First-principles data

At the revPBE0 level, BiF6NS2 (Cmmm) shows a calculated band-gap energy of 3.69 eV.